Within r2SCAN+rVV10 with HSE06 band edges, an In-site vacancy in tetragonal Ba₃InSe₄Br (space group I4/mcm, tetragonal) (under the most favorable growth conditions for the defect) is found to have a formation energy with Fermi level in mid gap of 1.65 eV.
Within the study of adsorption in HSE06 (starting from r2SCAN's structures), tetragonal Lu₂Cu₂Sn(201) (space group P4/mbm, tetragonal) is found to have an adsorption energy of H by HSE06 of -0.83 eV, an adsorption energy of N by HSE06 of -1.34 eV and an adsorption energy of H less that of N by HSE06 of 0.506 eV.
monoclinic Y₆C₂N (space group C2/m, monoclinic) (+3% isotropic strain within the (010) plane) was studied in r2SCAN, where its density of states within about 0.2 eV of the Fermi level equals 0.732 states/eV per atom, its energy relative to the unstrained cell equals 19.11 meV/atom and its mean in-plane stress, positive in tension equals 4.322 GPa.
The (001) surface of MnIr2Ni6 (space group P-1) (21.6 Å film) was studied in r2SCAN (remark: not the ground state), where its density of states within about 0.2 eV of the Fermi level equals 0.925 states/eV per atom, its spin polarisation near the Fermi level equals -41.08 % and its largest spin moment on one atom equals 3.533 μB.